Simulation summary

formula	space group	functional	remark	result
Ni3Pd	I4/mmm, No. 139	r2SCAN	-	shear modulus 80 GPa
Lu5Y11O24	P1, No. 1	r2SCAN	-	largest thickness-shear coupling k² 0.0 %; maximum e_31,f 0.03 C/m²; maximum piezoelectric energy-harvesting figure of merit (FOM) 0.01 GPa
Zr4TaC4	I4/m, No. 87	r2SCAN	-	average QTAIM atomic volume of Zr 12.7 Å³; average QTAIM atomic volume of Ta 18.6 Å³; average QTAIM atomic volume of C 14.2 Å³
ordered Mg0.2Cd0.6Hg0.2Te	R3m, No. 160	PBEsol	-	formation energy -0.42 eV/atom
Y7ZrW4N16(01-15) surface	R-3m, No. 166	r2SCAN	-	E_surf 1.32 J/m2
CsGd(SO4)2	P-3	r2SCAN	-	V/N 18.1 Å³ per atom
Pnnm PtO2(110) on P-4m2 HgCdTe2(001) [zincblende (100)]	-	r2SCAN+rVV10 with HSE06 band edges	-	valence-band offset (film minus the substrate) -0.65 eV; conduction-band offset (film minus the substrate) 1.03 eV
Rb2KRhCl6	P-3m1, No. 164	r2SCAN+rVV10	-	theoretical direct band gap 2.13 eV
Ba4PtAu2	C2/m, No. 12	r2SCAN	-	single-crystal elastic constant C46 3.5 GPa
ZrMnNi	Imma, No. 74	r2SCAN	-	small-sphere absorption in water over the 400–700 nm range 14 μm²/μm³; small-sphere absorption in water over the 700–1350 nm range 4.0 μm²/μm³
La6Sb2AsTe3	P-1, No. 2	r2SCAN	-	length of lattice vector a 4.559 Å; unit-cell parameter b 9.184 Å; cell parameter along the c axis 10.26 Å
ScRhSn	Pnma	PBEsol	without LO-TO splitting	ω_max(Γ) 250 1/cm
C7H7IN2O3	P-1	r2SCAN+rVV10	-	theoretical E_g 1.71 eV
Sc2Ga3	Cmcm, No. 63	r2SCAN	-	Fermi-level DOS projected onto Sc 3d orbitals (per eV per Sc atom) 0.77; Fermi-level DOS projected onto Ga 4s orbitals (per eV per Ga atom) 0.018; Fermi-level DOS projected onto Ga 4p orbitals (per eV per Ga atom) 0.19
DyRh2B2C	I4/mmm, No. 139	r2SCAN	-	shear modulus 54.5 GPa; elastic modulus 151 GPa; Poisson ratio (ν) 0.38; ρ 9.12 g/cm³; bulk modulus 216 GPa; universal anisotropy factor A_U 2.6
AgGe2SbTe4	Fmm2	r2SCAN+rVV10	-	Fermi-level DOS projected onto Ag 4d orbitals (per eV per Ag atom) 0.004; Fermi-level DOS projected onto Ge 4s orbitals (per eV per Ge atom) 0.001; Fermi-level DOS projected onto Ge 4p orbitals (per eV per Ge atom) 0.002; Fermi-level DOS projected onto Sb 5s orbitals (per eV per Sb atom) 0.004; Fermi-level DOS projected onto Sb 5p orbitals (per eV per Sb atom) 0.009; Fermi-level DOS projected onto Te 5s orbitals (per eV per Te atom) 0.00